Within r²SCAN+DMFT at 600 K, ζ-dimanganese nitride [Pbcn] (double counting: following, kelvin: 600) is found to have a magnetic ions' share of the states at the poorer edge of the gap by DMFT, taken as 0 if there is no gap or a wide band sets it of 0.00 %.
Within r²SCAN+DMFT at 600 K with a fixed double counting, hexagonal La₂Ni₁₇ [P6/mmm] (double counting: fixed, bands: r2scan, kelvin: 600) is found to have a magnetic ions' share of the states at the poorer edge of the gap by DMFT, taken as 0 if there is no gap or a wide band sets it of 0.00 %.
Within PBEsol+DMFT at 600 K with U = 4 eV, MgMo2O4 [Fd-3m] (u: 4.0, double counting: following, bands: pbesol, kelvin: 600) is found to have a magnetic ions' share of the states at the poorer edge of the gap by DMFT, taken as 0 if there is no gap or a wide band sets it of 84 %.
Ba3Fe4Zn2As4P2 [I-4m2] was studied in PBEsol+DMFT at 600 K with a fixed double counting, where its magnetic ions' share of the states at the poorer edge of the gap by DMFT, taken as 0 if there is no gap or a wide band sets it equals 0.00 %.
tetragonal Fe₇Al₈ [P4/mmm] (double counting: fixed, bands: r2scan, kelvin: 600) was studied in r²SCAN+DMFT at 600 K with a fixed double counting, where its magnetic ions' share of the states at the poorer edge of the gap by DMFT, taken as 0 if there is no gap or a wide band sets it equals 0.00 %.
TiGa2 [I41/amd] was studied in PBEsol+DMFT at 600 K with a fixed double counting, where its magnetic ions' share of the states at the poorer edge of the gap by DMFT, taken as 0 if there is no gap or a wide band sets it equals 0.00 %.
Within PBEsol+DMFT at 600 K with a fixed double counting, cubic CoPd₆Te [Fm3̄m] (double counting: fixed, bands: pbesol, kelvin: 600) is found to have a magnetic ions' share of the states at the poorer edge of the gap by DMFT, taken as 0 if there is no gap or a wide band sets it of 0.00 %.
monoclinic Nb₂VSe₆S₃ [P2₁/m] (double counting: fixed, bands: pbesol, kelvin: 600) was studied in PBEsol+DMFT at 600 K with a fixed double counting, where its magnetic ions' share of the states at the poorer edge of the gap by DMFT, taken as 0 if there is no gap or a wide band sets it equals 0.00 %.
Within PBEsol+DMFT at 600 K with a fixed double counting, Fe3Co4In [Im-3m] (double counting: fixed, bands: pbesol, kelvin: 600) is found to have a magnetic ions' share of the states at the poorer edge of the gap by DMFT, taken as 0 if there is no gap or a wide band sets it of 0.00 % and a mean lasting moment of the Fe atoms by DMFT of 2.50 μB.
trigonal Cr₂NbN₂ [P3̄] (double counting: fixed, bands: r2scan, kelvin: 600) was studied in r²SCAN+DMFT at 600 K with a fixed double counting, where its magnetic ions' share of the states at the poorer edge of the gap by DMFT, taken as 0 if there is no gap or a wide band sets it equals 0.00 %.
Within r²SCAN+DMFT at 600 K with a fixed double counting, tetragonal Ba₂NbMoO₆ [I4₁/amd] (double counting: fixed, bands: r2scan, kelvin: 600) is found to have a magnetic ions' share of the states at the poorer edge of the gap by DMFT, taken as 0 if there is no gap or a wide band sets it of 0.00 %.
Within PBEsol+DMFT at 600 K with a fixed double counting, orthorhombic V₆Mo₅Rh [Immm] is found to have a magnetic ions' share of the states at the poorer edge of the gap by DMFT, taken as 0 if there is no gap or a wide band sets it of 0.00 %.
tetragonal Fe₉BeAl₁₇ [I4mm] was studied in r²SCAN+DMFT at 600 K with a fixed double counting, where its magnetic ions' share of the states at the poorer edge of the gap by DMFT, taken as 0 if there is no gap or a wide band sets it equals 0.00 %.
Within r²SCAN+DMFT at 600 K with a fixed double counting, L12 Fe3Ga [Pm-3m] (double counting: fixed, kelvin: 600) is found to have a magnetic ions' share of the states at the poorer edge of the gap by DMFT, taken as 0 if there is no gap or a wide band sets it of 0.00 %.
trigonal Lu₆MnCo₉Si₂ [P3̄m1] (j: 0.7, double counting: fixed, bands: pbesol, kelvin: 600) was studied in PBEsol+DMFT at 600 K with J = 0.7 eV and a fixed double counting, where its magnetic ions' share of the states at the poorer edge of the gap by DMFT, taken as 0 if there is no gap or a wide band sets it equals 0.00 %.
Within r²SCAN+DMFT at 600 K with a fixed double counting, cubic gadolinium titanate [Fd3̄m] is found to have a magnetic ions' share of the states at the poorer edge of the gap by DMFT, taken as 0 if there is no gap or a wide band sets it of 0.00 %.
tetragonal Mn₂FeSe₃ [P4/nmm] (double counting: fixed, bands: pbesol, kelvin: 600) was studied in PBEsol+DMFT at 600 K with a fixed double counting, where its magnetic ions' share of the states at the poorer edge of the gap by DMFT, taken as 0 if there is no gap or a wide band sets it equals 0.00 % and its mean lasting moment of the Mn atoms by DMFT equals 4.44 μB.
trigonal LiTi₂Co₂Rh₄Sn₃ [P3̄m1] (double counting: fixed, bands: pbesol, kelvin: 300) was studied in PBEsol+DMFT at 300 K with a fixed double counting, where its magnetic ions' share of the states at the poorer edge of the gap by DMFT, taken as 0 if there is no gap or a wide band sets it equals 0.00 %.
Within PBEsol+DMFT at 600 K, cubic LiNi₄O₈ [F4̄3m] (double counting: following, bands: pbesol, kelvin: 600) is found to have a magnetic ions' share of the states at the poorer edge of the gap by DMFT, taken as 0 if there is no gap or a wide band sets it of 0.00 %.
Within PBEsol+DMFT at 600 K with a fixed double counting, FeRu3 [P-6m2] (double counting: fixed, bands: pbesol, kelvin: 600) is found to have a magnetic ions' share of the states at the poorer edge of the gap by DMFT, taken as 0 if there is no gap or a wide band sets it of 0.00 %.
tetragonal Ni₂Pd₃ [P4/nmm] (double counting: fixed, bands: pbesol, kelvin: 600) was studied in PBEsol+DMFT at 600 K with a fixed double counting, where its magnetic ions' share of the states at the poorer edge of the gap by DMFT, taken as 0 if there is no gap or a wide band sets it equals 0.00 %.
Within r²SCAN+DMFT at 600 K with a fixed double counting, trigonal Nb₄Mn₆ZnAl [P3̄m1] (double counting: fixed, bands: r2scan, kelvin: 600) is found to have a magnetic ions' share of the states at the poorer edge of the gap by DMFT, taken as 0 if there is no gap or a wide band sets it of 0.00 %.
cubic MoCrGa₈ [Pm3̄m] (double counting: fixed, bands: pbesol, kelvin: 600) was studied in PBEsol+DMFT at 600 K with a fixed double counting, where its magnetic ions' share of the states at the poorer edge of the gap by DMFT, taken as 0 if there is no gap or a wide band sets it equals 0.00 %.
MnNiAl2 [I4/mmm] (double counting: fixed, bands: pbesol, kelvin: 600) was studied in PBEsol+DMFT at 600 K with a fixed double counting, where its magnetic ions' share of the states at the poorer edge of the gap by DMFT, taken as 0 if there is no gap or a wide band sets it equals 0.00 %.